Calculated properties

r2SCAN meta-GGA run on Li2AuF6 [P42/mnm, #136] finished: elastic shear modulus = 18 GPa, Young's modulus E = 47 GPa
r2SCAN+rVV10 run on non-crystalline 53.8In2O3-46.2GeO2 (mol%) (remark: a learned potential made the glass) finished: harmonic specific heat at 100 K = 0.173 kJ/(kg K), harmonic specific heat at 150 K = 0.252 kJ/(kg K), harmonic specific heat at 200 K = 0.313 kJ/(kg K), harmonic specific heat at 250 K = 0.358 kJ/(kg K), harmonic specific heat at 300 K = 0.392 kJ/(kg K), harmonic specific heat at 400 K = 0.435 kJ/(kg K)
r2SCAN+DMFT at 600 K with a fixed double counting run on Zr2TaFe6 [R-3m, #166] finished: relative DMFT spectral weight of the magnetic ions at the poorer gap edge (taken as 0 for no gap or a gap set by a wide band) = 0.00 %
r2SCAN+U run on Cu3O2(BO3) [P21/c, #14] finished: volumetric mass density = 5.19 g/cm³, ΔE vs. competing phases = 46 meV atom⁻¹
r2SCAN+rVV10 run on Tl2InCl3 [Cmcm, #63] finished: zz component of the Tl electric-field-gradient tensor in its principal axis system = -2.49 ×10²¹ V/m², asymmetry parameter of the electric field gradient at Tl = 0.84, zz component of the In electric-field-gradient tensor in its principal axis system = -10.5 ×10²¹ V/m², asymmetry parameter of the electric field gradient at In = 0.12, In quadrupolar coupling constant C_Q (absolute value) = 196 MHz, In NQR frequency ν_NQR (highest line) = 32.6 MHz
HSE06 hybrid DFT run on non-crystalline Zr18.18Al18.18O63.64, aluminum-site indium (remark: this method missed its lab check; a learned potential made the glass; only 3 of 6 sites gave a value) finished: std. dev. over sites, vertical level vs. VBM, +1 → 0 = 0.26 eV, std. dev. over sites, vertical level vs. VBM, -1 → -2 = 0.26 eV
r2SCAN meta-GGA run on Pt2Te [P63/mmc, #194] finished: wavelength of the reflectance dip = 720 nm, R at the reflectance dip = 63 %
r2SCAN+U run on V2SiO4 [Fd-3m, #227] finished: vanadium phonon band centre = 269 cm⁻¹, silicon phonon band centre = 573 cm⁻¹, oxygen phonon band centre = 510 cm⁻¹
r2SCAN meta-GGA run on In2Al5P3As4 [R3m, #160] finished: volumetric mass density = 3.850 g/cm³, ⟨d_NN⟩ = 2.447 Å, unit-cell parameter a = 4.037 Å, cell length c = 69.41 Å, average As-site bond length (4 nearest neighbors) = 2.493 Å
r2SCAN+rVV10 with HSE06 band edges run on cubic ScAuSn(100) grown on tetragonal tin(IV) fluoride (001) finished: valence band offset ΔE_v (positive if lower in SnF4) = 5.48 eV, conduction band offset ΔE_c (positive if lower in SnF4) = 0.09 eV
r2SCAN+rVV10 with HSE06 band edges run on Rb4Th2(P2Se6)3 [P-1, #2], rubidium monovacancy, 2i, frac. coords. 0.3 0.83 0.65, growth conditions minimizing the defect's E_form (remark: further charges may be stable) finished: formation energy E_f of the defect with charge 0 for a Fermi level at the top of the valence band = 0.58 eV, formation energy E_f of the defect with charge -1 for a Fermi level at the top of the valence band = 1.19 eV
r2SCAN + SOC run on NbVFe [Imma] finished: Nb orbital moment for magnetization along the c axis = -0.007 Bohr magnetons, V orbital moment for magnetization along the c axis = -0.006 Bohr magnetons
r2SCAN meta-GGA run on NiCr2S4 [C2/m] finished: pressure coefficient of the band gap dE_g/dP = -31.7 meV/GPa, calculated hydrostatic deformation potential of the gap (dE_g/dlnV) = 2.53 eV, calculated a_V (lowest direct gap) = 1.46 eV, normalized volume derivative of the magnetic moment, (V/M)(dM/dV) = 0.47, bulk modulus = 79.9 GPa
r2SCAN meta-GGA run on Ti2Sn3O10 [Cmm2, #35] finished: formation enthalpy = -2.42 eV per atom
r2SCAN meta-GGA run on SrSiO3 [Pna21, #33] finished: E above hull = 75 meV atom⁻¹, cohesive energy of the solid = 6.19 eV per atom, volumetric mass density = 3.18 g/cm³; vs expt.: SrSiO3 (monoclinic, C2/c): density 3.65 g/cm³
r2SCAN meta-GGA run on Ca2Pd4GaGe3 [P-4m2, #115] finished: calculated band gap = 0.00 eV